Calculated properties

According to GGA-PBEsol, InSbO4 (space group I-4) (remark: doubtful: it relaxed to a cell whose proportions differ from the given one's by over 8%) has a unit cell volume of 263.3 Å³ and a number of atoms in the cell of 12.
At the GGA-PBE level, CaSnF$_{6}$ (space group Fm$\bar{3}$m) shows a unit cell volume of 620.2 Å³, a number of atoms in the cell of 32 and a volume per atom of 19.38 Å³.
According to GGA-PBEsol, CoPdSi$_{2}$ (space group P2$_{1}$) has a unit cell volume (Z = 2) of 97.43 Å³.
According to HSE, HfV$_{3}$ (space group P4/nmm) has a unit cell volume (Z = 2) of 124.0 Å³.
At the PET-MAD-S 1.6 (machine-learned potential) level, orthorhombic tridymite (SiO$_{2}$) (space group C222$_{1}$) shows a unit cell volume of 355.9 Å³ and a number of formula units Z of 8.
At the HSE level, Nb$_{2}$WMo$_{9}$ (space group Immm) shows a unit cell volume of 379.0 Å³ and a number of formula units Z of 2.
At the r²SCAN level, TeO$_{2}$ (space group Pnma) shows a unit cell volume (12 atoms) of 167.4 Å³ and a volume per atom of 13.95 Å³.
According to r²SCAN, NaSrSbO4 (space group P21/c) has a unit cell volume of 385.0 Å³, a number of formula units Z of 4 and a volume per atom of 13.75 Å³.
According to r²SCAN, Rb$_{5}$Cd$_{2}$As$_{3}$ (space group I4/mmm) has a unit cell volume (Z = 2) of 662.6 Å³.
According to HSE, Ni$_{7}$Cu (space group Fm$\bar{3}$m) has a unit cell volume (Z = 4) of 355.0 Å³ and a volume per atom of 11.09 Å³.
According to LDA+SOC, Cs$_{2}$MgPbSe$_{4}$ (space group I$\bar{4}$2m) has a unit cell volume (Z = 2) of 490.7 Å³ and a volume per atom of 30.67 Å³.
According to GGA-PBEsol, Sn$_{7}$C (space group Amm2) has a unit cell volume (Z = 2) of 470.3 Å³.
According to GGA-PBEsol, Ag7Cu (space group R-3m) has a unit cell volume (hexagonal axes, 24 atoms) of 384.9 Å³ and a volume per atom of 16.04 Å³.
According to r2SCAN+rVV10, alpha-Cs$_{3}$Sb$_{2}$Cl$_{9}$ (space group P$\bar{3}$m1) has a unit cell volume (Z = 1) of 449.3 Å³.
At the PET-OMat-S (machine-learned potential) level, NbMo5 (space group Cmmm) shows a unit cell volume of 194.0 Å³ and a number of atoms in the cell of 12.
According to r2SCANh, Ag$_{8}$Cd$_{4}$FeSn$_{3}$Se$_{12}$S$_{4}$ (space group Cm) has a unit cell volume of 1693 Å³ and a number of atoms in the cell of 64.
According to GGA-PBEsol, FeCrSi$_{2}$ (space group P2$_{1}$) has a unit cell volume of 89.97 Å³ and a number of formula units Z of 2.
According to CHGNet 0.3.0 (machine-learned potential), Ti (space group Fm-3m) has a unit cell volume of 69.74 Å³, a number of atoms in the cell of 4 and a volume per atom of 17.43 Å³.
At the r²SCAN level, Mn$_{6}$Co$_{5}$Ga (space group Cmmm) shows a unit cell volume of 294.6 Å³ and a number of formula units Z of 2.
According to r2SCAN+U, Ra2MnCl6 (space group P-3m1) has a unit cell volume (Z = 1) of 241.1 Å³.
At the GGA-PBEsol level, HfNb$_{3}$Si$_{4}$ (space group Pmmn) shows a unit cell volume (Z = 2) of 254.9 Å³.
At the GGA-PBEsol level, TlPbBr$_{3}$ (space group I4/mcm) shows a unit cell volume of 730.0 Å³ and a number of atoms in the cell of 20.
At the SevenNet-0+D3(BJ) (machine-learned potential) level, MgGeO$_{3}$ (space group R32) shows a unit cell volume (hexagonal axes) of 292.6 Å³ and a number of atoms in the cell of 30.
According to optB86b-vdW, Ga2Sn2S5 (space group Pna21) has a unit cell volume (Z = 4) of 844.9 Å³ and a volume per atom of 23.47 Å³.